Computed values

Calculations on NiIrSi2 (Pmn21, no. 31) with GGA-PBE yield a unit cell volume (Z = 2) of 108.3 Å³ and a volume per atom of 13.54 Å³.

Calculations on TiNbHfN3 (P312, no. 149) with r²SCAN yield a unit cell volume of 131.8 Å³ and a number of atoms in the cell of 12.

Calculations on YPt3H3 (P63/mmc) with r²SCAN yield a unit cell volume (Z = 2) of 170.8 Å³.

Calculations on PbZrNAs (P3m1) with DFT-LDA yield a unit cell volume (Z = 1) of 84.89 Å³ and a volume per atom of 21.22 Å³.

With r2SCAN+rVV10, we obtain for K2TeS4 (C2/m, no. 12) a unit cell volume (14 atoms) of 369.3 Å³ and a volume per atom of 26.38 Å³.

With r2SCAN+rVV10, we obtain for RbBr2Cl (R3m, no. 160) a unit cell volume (hexagonal axes, Z = 3) of 376.2 Å³ and a volume per atom of 31.35 Å³.

Calculations on Hf2MnFe5B2 (P4/mbm) with r²SCAN yield a unit cell volume (Z = 2) of 235.4 Å³.

With MACE-MPA-0 (machine-learned potential), we obtain for PtRuO4 (P21/c, no. 14) a unit cell volume of 133.8 Å³ and a number of formula units Z of 2.